Crystal  Space group  Method  Result
MgHgZnTe3  P3m1  GGA-PBE  cell volume (6 atoms) 201.3 Å³
BaLa3LuSi3O13  P63  r²SCAN  cell volume (Z = 2) 583.8 Å³
Bi2TaSbO8  Cm  SevenNet-0+D3(BJ) (machine-learned potential)  cell volume 327.6 Å³; number of formula units Z 2
YAu2Mg2  I4/mmm  HSE  cell volume 214.9 Å³; number of formula units Z 2
scheelite-type PbWO4  I41/a  GGA-PBEsol  cell volume (Z = 4) 354.4 Å³
BaSr3Pt5  Pbcm  r²SCAN  cell volume (72 atoms) 1853 Å³; volume per atom 25.73 Å³
BiCoTeO6  P-31c  r2SCAN+U  cell volume 223.4 Å³; number of atoms in the cell 18
AuCuSn2  Pnnm  GGA-PBEsol  cell volume (8 atoms) 163.7 Å³
calcium titanate  Imma  PBE+U  cell volume (Z = 4) 233.8 Å³; volume per atom 11.69 Å³
YRuZn  P-6m2  GGA-PBEsol  cell volume 55.69 Å³; number of formula units Z 1
Cs2HgSiCl6  Fm-3m  r2SCAN+rVV10  cell volume 1222 Å³; number of formula units Z 4
CaFe3Ti4O12  Im-3  r2SCAN+U  cell volume (40 atoms) 418.4 Å³; volume per atom 10.46 Å³
CaNi3As2  C2/m  r²SCAN  cell volume (24 atoms) 369.1 Å³
CaBiS2F  P4/nmm  HSE06+D3  cell volume (10 atoms) 205.7 Å³
Hf3Pb  Pm-3m  GGA-PBEsol  cell volume 86.06 Å³; number of atoms in the cell 4
Ag2PdSn  P3m1  PET-OMat-S (machine-learned potential)  cell volume 76.86 Å³; number of formula units Z 1; volume per atom 19.21 Å³